Computed values

[r²SCAN+rVV10 with dielectric-dependent hybrid r²SCAN band edges] zinc-blende BeTe(110)/cubic AlAs(110) heterointerface: VBO (BeTe − AlAs) = 0.22 eV
[LDA] Mg2Zn2CdO5 (Cm, #8): electron band mass = 0.20 m0
[r2SCAN] Ba5LaPt4 (C2/m, #12): reflectance (λ = 450 nm) = 29 %, reflectance (λ = 550 nm) = 27 %, reflectance (λ = 633 nm) = 40 %, reflectance (λ = 650 nm) = 41 %
[r2SCAN] Sr2Mn2O5 (Pbam): modulus of rigidity = 84 GPa, Young's modulus = 206 GPa